compound & symmetry & case & functional & remark & result \\
\hline
C$_{10}$H$_{17}$N$_3$O$_5$ & P-1 & - & HSE06 & - & theoretical VBM–CBM gap 4.64 eV \\
Cu$_4$HfTe$_4$ (0 0 1) surface & I-42m & top layer Cu, then 2 Te, from the bulk band edges & r2SCAN+rVV10 & - & surface electron affinity 2.82 eV \\
TaFeRuGa & F-43m & - & r2SCAN+SOC & - & SO split-off energy 0.068 eV; spin-splitting energy ΔE (VB) 0.00 meV; magnitude of the conduction-band spin splitting 0.00 meV \\
Na2Al2SnS6 & C2/m & - & r2SCAN & - & effective electron mass in the b direction 0.50 m_0; electron effective mass m* along a direction tilted 8° from the reciprocal axis a* 0.83 m_0; electron effective mass in a direction tilted 8 degrees from the c axis 2.6 m_0 \\
VB$_2$O$_4$ (1 0 0) surface & C2/c & top layer B, then O & r2SCAN+U & - & surface energy 0.52 J m⁻² \\
amorphous Si70Al30 oxynitride with 15% N & - & - & r2SCAN+rVV10 & a learned potential made the glass; this method failed its lab check; its conductivities tend to be low & harmonic (Allen-Feldman) thermal conductivity at 600 K 1.28 W m-1 K-1 \\
Y$_5$Ga$_2$B$_8$ & P4/mbm & - & r2SCAN & - & per-atom electron population of the occupied Y(4d) states 2.0; barycentre of the filled part of the Y 4d band referenced to the Fermi energy -2.53 eV; per-atom electron population of the occupied Ga(4s) states 1.1; barycentre of the filled part of the Ga 4s band referenced to the Fermi energy -6.32 eV; per-atom electron population of the occupied Ga(4p) states 2.3; barycentre of the filled part of the Ga 4p band referenced to the Fermi energy -1.76 eV \\
KPbRhCl$_6$ & P-31c & - & r2SCAN+rVV10 & - & EFG tensor eigenvalue V$_{zz}$ for K 0.09 ×10²¹ V/m²; K quadrupolar asymmetry parameter η$_Q$ 0.00; absolute value of the nuclear quadrupole coupling constant of potassium 0.131 MHz; highest ν$_{NQR}$(K) 0.065 MHz; EFG tensor eigenvalue V$_{zz}$ for Pb 15.1 ×10²¹ V/m²; Pb quadrupolar asymmetry parameter η$_Q$ 0.00 \\
Zr3W & Immm & - & HSEsol+SOC & - & DOS near E$_F$ (about ±0.2 eV) 0.713 states/eV per atom; mean carrier speed at the Fermi energy 4.503 10⁵ m/s \\
LiEu2Si3 & C2/m & - & r2SCAN & - & largest sphere-integrated spin magnetic moment 6.79 μ_B \\
Sc3Au4 & I4/mmm & on the lattice of Sc3Cu4 & HSE03 & - & theoretical VBM–CBM gap 0.00 eV \\
La$_4$Sn$_2$O & P2$_1$/m & 119Sn Mössbauer spectrum & r2SCAN & - & ⟨δ⟩ relative to CaSnO$_3$ or SnO$_2$ 1.87 mm/s \\
Ca$_3$Si$_2$N$_2$ & P2$_1$/m & - & r2SCAN & - & ratio of absorption cross-section to particle volume for a small sphere suspended in water at wavelengths of 400 to 700 nm 10 μm²/μm³; ratio of absorption cross-section to particle volume for a small sphere suspended in water at wavelengths of 700 to 1350 nm 8.4 μm²/μm³ \\
AgZnGaSe$_3$ & Cm & - & HSE06 & - & enthalpy of formation -0.66 eV/atom \\
Cu$_2$CdI$_4$ & I-42m & - & rMS-RPBEl & - & hole conductivity effective mass (directional harmonic mean) 0.729 m_0 \\
Cu$_3$Sn (1 0 1) surface & I4/mmm & top layer a half layer of Cu, then Cu and Sn & r2SCAN & - & outward displacement of the outermost Cu atoms relative to the slab centre -0.80 angstrom \\
calcium manganese pyrophosphate & P-1 & at 600 kelvin & r2SCAN+U & - & κ$_L$,a 1.4 W m-1 K-1; κ$_{ph}$ ∥ b 1.7 W m-1 K-1; c-axis lattice thermal conductivity 1.5 W m-1 K-1 \\
PbAs$_2$O$_4$ & P2$_1$/c & at 300 K & r2SCAN & - & median free path ℓ of the phonons that carry heat 17 nm; median group velocity of heat-carrying phonons 1.3 km/s; median lifetime of the phonons responsible for heat conduction 14 ps \\
Pd$_2$PtAu$_9$ & P4/mmm & - & r2SCAN & - & plasma frequency 6.74 eV; square root of the mean-square Fermi velocity 9.47 ×10⁵ m/s; ρλ 10.8 ×10⁻¹⁶ Ω m²; lowest plasma frequency ω$_p$ 6.63 eV; ħω_p (max) 6.96 eV; ρ$_{0λ}$ along the best axis 9.96 ×10⁻¹⁶ Ω m² \\
La$_2$O$_3$ & - & Cl$_{\mathrm{i}}$ diffusion, hexagonal, q=-1 & r2SCAN & In r2SCAN a form with the displaced host atom further from the guest, or the host further rearranged, lies up to 0.4 eV below the lowest compact form; this method missed its lab check & migration barrier in the (0 0 1) plane 0.95 eV \\
LiVF$_6$ & Fm-3m & - & HSE06+BSE & - & E$_B$ of the lowest-lying direct exciton 3.863 eV; lowest bright exciton energy 2.707 eV \\
LaSn2Bi2 & Cmcm & - & r2SCAN+rVV10 & - & EFG tensor eigenvalue V$_{zz}$ for La 3.06 ×10²¹ V/m²; La quadrupolar asymmetry parameter η$_Q$ 0.86; absolute value of the nuclear quadrupole coupling constant of lanthanum 15.3 MHz; highest ν$_{NQR}$(La) 3.01 MHz \\
Ag$_5$PTe$_2$S$_4$ & Amm2 & electrons & r2SCAN+SOC & The undoped crystal's own electrons and holes change the coefficient by 10 μV/K or more up to 10²⁰ per cm³ at 300 K, up to 10²⁰ at 600 K and up to 10²⁰ at 900 K, and the second set's often at heavier doping and lower temperature too. Those values hang on the overlap, and on giving electrons and holes the same relaxation time. r2SCAN can close a real gap. HSE06 gives these bands a gap of 0.16 eV & Seebeck coefficient S at T = 900 K and doping concentration 1e+18 cm⁻³ -60 μV K⁻¹; Seebeck coefficient S at T = 900 K and doping concentration 1e+19 cm⁻³ -62 μV K⁻¹; Seebeck coefficient S at T = 900 K and doping concentration 1e+20 cm⁻³ -72 μV K⁻¹; Seebeck coefficient S at T = 900 K and doping concentration 1e+21 cm⁻³ -12 μV K⁻¹ \\
SiO$_2$ & P3$_2$21 & Mg$_{\mathrm{i}}$ diffusion, α-quartz, q=+2 & HSE06 & - & E$_{mig}$ along [0 0 1] 0.10 eV \\
Nb$_2$FeAu & P4/mmm & - & r2SCAN & - & EFG tensor eigenvalue V$_{zz}$ for Nb -1.14 ×10²¹ V/m²; absolute value of the nuclear quadrupole coupling constant of niobium 8.80 MHz; highest ν$_{NQR}$(Nb) 1.45 MHz; EFG tensor eigenvalue V$_{zz}$ for Fe -0.82 ×10²¹ V/m²; Fe quadrupolar asymmetry parameter η$_Q$ 0.01 \\
Sr$_3$Ga$_2$O$_6$ & I4/mmm & - & r2SCAN & - & C$_{11}$ 188 GPa; C$_{12}$ 140 GPa; C$_{13}$ 64.7 GPa; C$_{33}$ 222 GPa; C$_{44}$ 62.6 GPa; C$_{66}$ 115 GPa \\
Sc$_2$Co$_3$Pt & P6$_3$/mmc & - & r2SCAN & - & atomic volume 14.7 Å3/atom \\
La$_3$Y$_3$InGa$_2$Ge$_3$ & C2 & - & PBEsol & - & enthalpy of formation -0.75 eV/atom \\
Sr2ZnN2 & I4/mmm & Zn on Sr's site, in the growth that favours it most & r2SCAN with HSE06 band edges & - & defect formation energy at the valence band maximum (q = +2) 3.21 eV; defect formation energy at the valence band maximum (q = +1) 3.22 eV; defect formation energy at the valence band maximum (q = 0) 2.39 eV; defect formation energy at the valence band maximum (q = -1) 4.41 eV; defect formation energy at the valence band maximum (q = -2) 6.46 eV \\
half-Heusler VNiSb & - & at 2.5 GPa & r2SCAN & doubtful: the result may have an error that comes from the set-up or the analysis & lowest ω$_{opt}$(Γ) (< 0 if imaginary) -148.5 1/cm \\
Ti$_4$C$_3$ & C2/m & - & r2SCAN & - & minimum Ti–C interatomic distance 2.07 angstrom \\
RaSrCu$_2$O$_4$ & P4/mmm & - & r2SCAN+U & - & minimum Cu–O interatomic distance 1.98 angstrom; minimum Sr–O interatomic distance 2.60 angstrom; minimum Ra–O interatomic distance 2.84 angstrom \\